Calculations on RuO4 (space group I-42m) (at 6 GPa) with HSE06+BSE yield a lowest bright exciton energy of 2.939 eV.